Simulation summary

formula; space group; system; method; result
Co3 Si2 Ti2; R3m; -; r2SCAN; "energy above hull 48 meV/atom; cohesive energy 5.37 eV/atom; states at Fermi level 0.50 per eV per atom; unenhanced Sommerfeld coefficient 8.19 mJ/(mol K²); density 6.22 g/cm³"
Pd5BiSe2; I4/mmm; -; PBEsol+DMFT; electronic heat capacity coefficient γ 9.120 mJ/(mol K²)
Al3 Co3 Pt2; R-3m; fixed Co3Pt2Ni3 cell; PBEsol+DMFT; electronic heat capacity coefficient γ 142.40 mJ/(mol K²)
In1 Se4 Y8; I4/m; -; r2SCAN+rVV10; "energy above hull 97 meV/atom; cohesive energy 5.00 eV/atom; states at Fermi level 0.50 per eV per atom; unenhanced Sommerfeld coefficient 15.3 mJ/(mol K²); density 5.36 g/cm³"
Cu4 La5 Zn1; P4/mmm; -; r2SCAN; "energy above hull 45 meV/atom; cohesive energy 3.82 eV/atom; states at Fermi level 0.81 per eV per atom; unenhanced Sommerfeld coefficient 19.0 mJ/(mol K²); density 6.82 g/cm³"
Sr2PdAuIn4; Amm2; -; r2SCAN; "energy above hull 4 meV/atom; cohesive energy 3.25 eV/atom; states at Fermi level 0.38 per eV per atom; unenhanced Sommerfeld coefficient 7.12 mJ/(mol K²); density 7.71 g/cm³; formation energy with spin-orbit coupling -0.673 eV/atom"
Fe1 Mn3 Nb4; Pmmm; -; r2SCAN; "cohesive energy 4.97 eV/atom; states at Fermi level 0.49 per eV per atom; unenhanced Sommerfeld coefficient 9.20 mJ/(mol K²); density 8.61 g/cm³"
As1 La1 Ni1 Rh1 Sn1; P4/nmm; -; PBEsol+DMFT; electronic heat capacity coefficient γ 7.455 mJ/(mol K²)